Calculated properties

Crystal & Symmetry & Case & Method & Remark & Result & experimental value \\
\hline
AuPt6B3 & P1, no. 1 & - & r²SCAN & - & electronic density of states at the Fermi level N(EF) 0.35 per eV per atom & - \\
BaBiSe2F & P4/nmm & holes & HSE06 + SOC & - & maximum power factor per unit relaxation time (PF/τ) at 300 K 12 ×10¹⁰ W/(m K² s); maximum power factor per unit relaxation time (PF/τ) at 600 K 19 ×10¹⁰ W/(m K² s); maximum power factor per unit relaxation time (PF/τ) at 900 K 30 ×10¹⁰ W/(m K² s) & - \\
CuPdBaSi2 & I-4m2, no. 119 & - & r²SCAN & - & plasma frequency 4.83 eV; rms Fermi velocity ⟨v_F²⟩^(1/2) 5.80 ×10⁵ m/s; interconnect figure of merit ρλ 13.4 ×10⁻¹⁶ Ω m²; ωp,min 4.61 eV; maximum plasma frequency 5.24 eV; resistivity × MFP along the best axis 13.0 ×10⁻¹⁶ Ω m² & - \\
RuMnTaTi & F-43m, no. 216 & - & r²SCAN & - & volume per atom 14.4 A^3/atom & - \\
SnGd2H2 & I4/mmm, no. 139 & - & r²SCAN & - & electronic density of states at the Fermi level N(EF) 0.088 per eV per atom & - \\
Ti8C2N3 & C2/m, no. 12 & - & r²SCAN & - & E_form -1.32 eV per atom & - \\
Ga2CuAsSe2 & I-4m2, no. 119 & - & r²SCAN & - & conduction-band effective mass 0.06 m0 & - \\
C12H7F4I2NO & P-1, no. 2 & - & HSE06 & - & calculated direct band gap 4.07 eV; calculated band gap with SOC 3.91 eV; calculated smallest same-k valence-to-conduction gap with SOC 4.02 eV & - \\
Ag4NaCl5 & I4/mmm, no. 139 & - & r²SCAN & - & lowest q = 0 optical phonon frequency ν_opt (minus sign if imaginary) 23.47 cm⁻¹ & - \\
Hg6Si2O7(010) & C2/m, no. 12 & - & r²SCAN & - & surface ionization potential 5.86 eV & - \\
AuAgCs2S2 & P-6m2, no. 187 & - & LDA+SOC & without LO-TO splitting & highest Γ-point phonon frequency 236 cm⁻¹ & - \\
CdRhIrTi & I-4m2, no. 119 & fixed TiIrRhIn cell & HSE06 & without LO-TO splitting & highest Γ-point phonon frequency 230 cm⁻¹ & - \\
TaBS & P-3m1 & - & r2SCAN+rVV10 & - & E_form -1.04 eV per atom & - \\
TiNb4TaC6 & P1 & - & r²SCAN & - & lattice parameter a 3.151 Å; b-axis lattice constant 6.304 Å; c-axis length 7.044 Å & - \\
Nb3Sn(110) on top of InF3(10-14) & - & - & r2SCAN+rVV10 & - & shortest interatomic distance across the interface 1.99 Å; interface dipole (ID) -2.95 eV & - \\
Ti2RhIrAs2 & Pm & N on As's site, site 1b at 0.12 0.5 0.88, in the growth that favours it most & r2SCAN with HSE06 band edges & - & defect formation energy ΔHD,q (q = +2, EF = EV) 6.28 eV; defect formation energy ΔHD,q (q = 0, EF = EV) 5.85 eV; defect formation energy ΔHD,q (q = -1, EF = EV) 6.78 eV; defect formation energy ΔHD,q (q = -2, EF = EV) 7.80 eV; defect formation energy ΔHD,q (q = -3, EF = EV) 8.93 eV; defect formation energy ΔHD,q (q = -4, EF = EV) 10.21 eV & - \\
CoCuK2F6 & P4/mmm, no. 123 & - & r2SCAN+U & - & EFG Vzz (K) -0.10 ×10²¹ V/m²; asymmetry parameter η of the K EFG tensor 0.38; K NQCC (absolute value) 0.147 MHz; highest NQR transition frequency for K 0.075 MHz; EFG Vzz (Cu) 10.8 ×10²¹ V/m²; asymmetry parameter η of the Cu EFG tensor 0.00 & - \\
SrMgIn3 & I-4m2 & - & r²SCAN & - & Tc using a Morel–Anderson pseudopotential μ* of 0.10 0.00 K; Tc using a Morel–Anderson pseudopotential μ* of 0.16 0.00 K & - \\
D022 Pt3V & - & at 300 kelvin & r²SCAN & - & median mean free path of heat-carrying phonons 13 nm; median group speed of heat-conducting phonon modes 1.8 km s⁻¹; median phonon scattering time for heat-carrying modes 7.0 ps & - \\
SnAuScS2Se & Cmcm, no. 63 & - & r²SCAN & - & volume per atom 23.3 A^3/atom & - \\
spinel MgSc2Se4 & Fd-3m & (110) surface, ending in half a plane of Se over half a plane of Sc, half a plane of Se and MgScSe2 & r²SCAN & - & surface formation energy 0.80 J/m^2 & - \\
Al2Sr2SiO7 & P2_1, no. 4 & at 300 kelvin & r²SCAN & - & a-axis lattice thermal conductivity of a single 100 nm grain 2.1 W m⁻¹ K⁻¹; b-axis κph within one 100 nm crystallite 2.9 W m⁻¹ K⁻¹; lattice thermal conductivity along the c axis within a single 100 nm grain 2.8 W m⁻¹ K⁻¹ & - \\
RbLiRuF6 & P312 & - & HSE06 & - & calculated bandgap 2.56 eV & - \\
Np2CdMgO8 & Cmmm, no. 65 & - & r2SCAN+U & - & average volume of magnesium atoms by Bader partitioning 5.0 Å³; average volume of cadmium atoms by Bader partitioning 13.8 Å³; average volume of neptunium atoms by Bader partitioning 14.4 Å³; average volume of oxygen atoms by Bader partitioning 13.8 Å³ & - \\
BiTe2 & C2/m, no. 12 & - & r2SCAN + SOC & The undoped crystal's own electrons and holes change the coefficient by 10 μV/K or more up to 10¹⁹ per cm³ at 300 K, up to 10¹⁹ at 600 K and up to 10²⁰ at 900 K, and the second set's often at heavier doping and lower temperature too. Those values hang on the gap, and on giving electrons and holes the same relaxation time. r2SCAN usually makes a gap too narrow. HSE06 gives these bands a gap of 0.15 eV & 300 K conductivity-to-relaxation-time ratio (undoped) 0.46 ×10¹⁸ per Ω m s; 600 K conductivity-to-relaxation-time ratio (undoped) 2.0 ×10¹⁸ per Ω m s; 900 K conductivity-to-relaxation-time ratio (undoped) 4.8 ×10¹⁸ per Ω m s & - \\
PtFe3 & Pmmm, no. 47 & - & r²SCAN & - & plasma frequency 6.10 eV; rms Fermi velocity ⟨v_F²⟩^(1/2) 5.81 ×10⁵ m/s; interconnect figure of merit ρλ 10.0 ×10⁻¹⁶ Ω m²; ωp,min 5.58 eV; maximum plasma frequency 6.51 eV; resistivity × MFP along the best axis 8.77 ×10⁻¹⁶ Ω m² & - \\
Ga3Pd2Y & P6/mmm, no. 191 & - & r²SCAN & metallic, and in good metals electrons carry most of the heat & K/G 2.02; longitudinal elastic wave velocity (vl) 5.01 km s⁻¹; vt 2.74 km s⁻¹; average sound velocity 3.05 km s⁻¹; ΘD 352 K; minimal lattice thermal conductivity (k_min) 0.87 W m⁻¹ K⁻¹ & - \\
PbNiMo2O8 & P-3m1 & - & r2SCAN+U & - & energy above the ground-state hull 53 meV per atom; calculated density 5.17 g/cm^3; spin-orbit-corrected formation energy per atom -1.728 eV per atom & - \\
Cu2GeS3 (copper germanium sulphide) & Imm2, no. 44 & - & r²SCAN & - & density of states within about 0.2 eV of the Fermi energy 0.060 states/eV per atom; Voigt–Reuss–Hill shear modulus 35.41 GPa; E_Hill 92.85 GPa; polycrystalline Poisson's ratio ν (Hill average) 0.311; longitudinal wave speed cL in a polycrystal 5.370 km s⁻¹; polycrystalline transverse sound velocity 2.812 km s⁻¹ & Cu2GeS3 (high-temperature cubic, F-43m): longitudinal speed of sound = 5.66 km/s (polycrystal, ultrasonic) \\
BeZnTe2(010) & Pmn2_1, no. 31 & Te-terminated, with Zn beneath, from the bulk band edges & HSE06 & - & surface ionization potential 5.37 eV & - \\
Cs3CdGe2Br9 & P-3m1 & - & HSE06 & - & calculated direct band gap 2.11 eV; calculated band gap with SOC 1.87 eV & - \\
PdNaCsH2 & I4mm, no. 107 & +1.5% isotropic strain within the (001) plane & r2SCAN+D3(BJ)-ATM & - & lowest q = 0 optical phonon frequency ν_opt (minus sign if imaginary) -37.03 cm⁻¹ & - \\